{"formula": "triclinic Ge2MoF8", "sg": "No. 2", "xc": "r2SCAN+U+rVV10", "monolayer total magnetic moment [μB per formula unit]": 2, "layer thickness d (between outermost atomic centres) [Å]": 2.69, "stacking period per layer in the parent crystal [Å]": 4.68, "shortest distance between atoms in adjacent layers [Å]": 2.87}